crystal & symmetry & method & volume of the conventional unit cell [Å³] & number of atoms in the cell \\
\hline
ZnSnSiO$_5$ & P-1 & r2SCAN+rVV10 & 712.3 & 64 \\
Mg$_5$HgSe$_2$Te$_4$ & P3m1 & DFT (PBEsol) & 372.7 & 12 \\